Computed values

[r²SCAN] Ti2Mo2C3 in C2/m, under biaxial strain of +2.25% in the (001) plane: longest distance from Mo to its first shell of neighbours = 2.153 Å, strain normal to the (001) plane = -1.101 %